DFT results

We ran PBEsol+DMFT at 600 K, paramagnetic on Nb₇Sr₆O₂₁ (R-3) and found that its mass enhancement m*/m from DFT+DMFT is 1.18, its linear specific-heat coefficient γ (DMFT, per f.u.) is 25.7 mJ/(mol K²), its maximum instantaneous local moment along a single axis (DMFT) is 1.45 Bohr magnetons, its DMFT long-time local moment along one axis in the paramagnetic state, maximum over sites is 0.12 Bohr magnetons and its DMFT-calculated electronic gap of the paramagnet is 0.0 eV.